Calculated properties

Within r2SCAN+rVV10, orthorhombic CsCmGeS4 in #19 is found to have an energy above hull (E_hull) of 0.0 meV per atom, an energy of cohesion of 4.50 eV per atom, a crystal density of 4.98 g/cm³, a M_tot of 0.00 μB per formula unit and an energy of formation including the spin-orbit interaction of -1.449 eV per atom.
trigonal UHfSnS6 in #163 was studied in r2SCAN+rVV10, where its energy above hull (E_hull) equals 142 meV per atom, its energy of cohesion equals 5.08 eV per atom, its crystal density equals 5.52 g/cm³ and its energy of formation including the spin-orbit interaction equals -1.250 eV per atom.
Within r²SCAN, monoclinic BaCuAs2O7 in #14 is found to have an energy above hull (E_hull) of 0.0 meV per atom, an energy of cohesion of 4.60 eV per atom and a crystal density of 4.79 g/cm³.
Within r2SCAN+rVV10, EuBr2 in P4/n is found to have an energy above hull (E_hull) of 0.0 meV per atom, an energy of cohesion of 4.12 eV per atom and a crystal density of 5.65 g/cm³. Measurements on EuBr2 (P4/n) find a density of 5.44 g/cm³.
Within r2SCAN+U, triclinic vanadium trioxide in #2 is found to have an energy above hull (E_hull) of 33 meV per atom and a crystal density of 5.09 g/cm³. In experiments on V2O3 (corundum, R-3c), the density is 4.87 g/cm³ (given as specific gravity).
monoclinic Na5US5 in #12 was studied in r²SCAN, where its energy above hull (E_hull) equals 11 meV per atom, its energy of cohesion equals 3.83 eV per atom, its crystal density equals 3.18 g/cm³ and its energy of formation including the spin-orbit interaction equals -1.505 eV per atom.
Within r2SCAN+rVV10, tetragonal Tl2Ag2TiS4 in #132 is found to have an energy above hull (E_hull) of 0.0 meV per atom, an energy of cohesion of 3.86 eV per atom, a crystal density of 5.98 g/cm³ and an energy of formation including the spin-orbit interaction of -0.684 eV per atom.
orthorhombic CsGaO2 in #61 was studied in r²SCAN, where its energy above hull (E_hull) equals 12 meV per atom, its energy of cohesion equals 4.28 eV per atom and its crystal density equals 5.48 g/cm³.